Calculated properties

Compound	Symmetry	Functional	C_abs/V of a small sphere in water (400–700 nm) [μm²/μm³]	C_abs/V of a small sphere in water (700–1350 nm) [μm²/μm³]
Pd2Si3Y2	Cmcm, #63	r2SCAN meta-GGA	14	5.4
BaAgSi	P213	r2SCAN meta-GGA	15	7.5
S2SrY	P4/mmm, #123	r2SCAN meta-GGA	15	38
AlMgPd2Sr2	Ibam, #72	r2SCAN meta-GGA	36	4.1
ZrVRh6	P4/mmm	r2SCAN meta-GGA	8.7	2.4
PtRh2Ta2	C2/m, #12	r2SCAN meta-GGA	9.6	4.1
Sr2Pd4AgSb3	P-4m2	r2SCAN meta-GGA	27	9.4
Sr3In4Bi4	Immm	r2SCAN+rVV10	13	5.5
As2CeRh2	P4/nmm, #129	r2SCAN meta-GGA	16	5.9
Ru2SbY5	I4/mcm, #140	r2SCAN meta-GGA	16	5.3
As2CaP	P-1, #2	r2SCAN meta-GGA	6.4	1.3
InLaYZn	F-43m, #216	r2SCAN meta-GGA	15	4.4
AgNY3	Imma, #74	r2SCAN meta-GGA	18	8.2
NpPd2Si2	I4/mmm, #139	r2SCAN meta-GGA	23	6.3
Ge3HfRh3Sc2	Amm2, #38	r2SCAN meta-GGA	13	5.7
CrCu3S4	P-43m, #215	r2SCAN meta-GGA	13	3.1